| compound | space group | method | remark | result |
|---|---|---|---|---|
| aluminum oxide (Al2O3) | Pnnm, #58 | PET-MAD-S 1.6 (machine-learned potential) | - | volume of the conventional unit cell (Z = 2) 132.1 Å³ |
| intermetallic TiZnGa2 | P4/mmm, #123 | MACE-MPA-0 (machine-learned potential) | - | cell volume V (4 atoms) 60.70 Å³; volume per atom 15.17 Å³ |
| BaBeCl4 | C2/m | r2SCAN+rVV10 | - | unit cell volume (Z = 4) 624.7 Å³; volume per atom 26.03 Å³ |
| intermetallic Mg2Cu3Au | R-3m, #166 | EAM (force field) | doubtful: it relaxed to a cell whose proportions differ from the given one's by over 8% | unit cell volume (hexagonal axes, Z = 3) 290.1 Å³ |